DFT results

DFT (r2SCAN) predicts that LiNpSb2 (P4/nmm) has a net magnetic moment of 0.00 μB/formula unit. DFT (r2SCAN) predicts that monoclinic CrMnSrCsN4 (#4) has a net magnetic moment of 0.00 μB/formula unit. SCAN gives monoclinic Bi4RuMn (#10) (remark: another spin order may be lower) a net magnetic moment of 3.73 μB/formula unit. DFT (r2SCAN) predicts that monoclinic Al3NaSi3O11 (#9) has a net magnetic moment of 0.00 μB/formula unit. r2SCANh predicts that Sm3AuO6 (P-1) (remark: 4f moments left out) has a net magnetic moment of 0.00 μB/formula unit. r2SCAN+rVV10 predicts that trigonal ZrLiSe2 (#164) has a net magnetic moment of 0.00 μB/formula unit. DFT (r2SCAN) gives tetragonal Zn4Ni15Sc (#123) a net magnetic moment of 6.53 μB/formula unit. PBE+U gives tetragonal In8CoEu2 (#123) a net magnetic moment of 0.00 μB/formula unit. OFR2 gives orthorhombic Au2NiCo3Mn2N (#42) (remark: another spin order may be lower) a net magnetic moment of 10.67 μB/formula unit. r2SCAN+rVV10 predicts that tetragonal Be2AsI (#122) has a net magnetic moment of 0.00 μB/formula unit. DFT (r2SCAN) gives tetragonal SnGaSbO6 (#102) a net magnetic moment of 0.00 μB/formula unit. DFT (LDA) gives tetragonal TiCs3F6 (#139) (remark: another spin order may be lower) a net magnetic moment of 1.00 μB/formula unit. DFT (r2SCAN) gives tetragonal Al2TiZr (#123) a net magnetic moment of 0.00 μB/formula unit. DFT (r2SCAN) gives orthorhombic In5TaTi6 (#65) a net magnetic moment of 0.00 μB/formula unit. DFT (r2SCAN) gives tetragonal Ru2LaAs2 (#139) a net magnetic moment of 0.00 μB/formula unit. DFT (r2SCAN) predicts that hexagonal Ti6C5Sb (#194) has a net magnetic moment of 0.00 μB/formula unit. r2SCAN+rVV10 predicts that Sr6Zn2As2Se5 (R-3m) has a net magnetic moment of 0.00 μB/formula unit. DFT-PBE predicts that BaCd2As2 (Pnma) has a net magnetic moment of 0.00 μB/formula unit. DFT-PBE predicts that tetragonal Fe2LaGeSi (#129) (remark: another spin order may be lower) has a net magnetic moment of 2.58 μB/formula unit. revPBE predicts that orthorhombic Ti3WO8 (#65) (remark: another spin order may be lower) has a net magnetic moment of 0.91 μB/formula unit. DFT (r2SCAN) predicts that BeGa2Al2O7 (P21) has a net magnetic moment of 0.00 μB/formula unit. DFT (r2SCAN) predicts that tetragonal Co2FeTi (#123) has a net magnetic moment of 5.55 μB/formula unit. DFT (r2SCAN) gives Na4LiMg2AlF12 (R3) a net magnetic moment of 0.00 μB/formula unit. DFT (r2SCAN) predicts that monoclinic V5BaRb4O15 (#12) (remark: another spin order may be lower) has a net magnetic moment of 1.0 μB/formula unit. PBE+U predicts that kosmochlor (CrNaSi2O6) has a net magnetic moment of 3.0 μB/formula unit. DFT (r2SCAN) gives orthorhombic Cd6Sm7Si2 (#65) (remark: 4f moments left out; the magnetic order is undecided) a net magnetic moment of 1.75 μB/formula unit. r2SCAN+rVV10 gives hexagonal calcium monophosphide (#189) a net magnetic moment of 0.00 μB/formula unit. r2SCAN+U gives tetragonal NpLi2F8 (#139) a net magnetic moment of 1.00 μB/formula unit. r2SCAN+rVV10 gives Ca2FeIrO6 (P21/c) a net magnetic moment of 0.00 μB/formula unit. DFT (r2SCAN) predicts that tetragonal MgAg2O2 (#92) has a net magnetic moment of 0.00 μB/formula unit. HSE06+D3 gives trigonal zirconium diselenide (#164) a net magnetic moment of 0.00 μB/formula unit. DFT-PBE gives orthorhombic Cs4Cl5 (#65) a net magnetic moment of 0.00 μB/formula unit.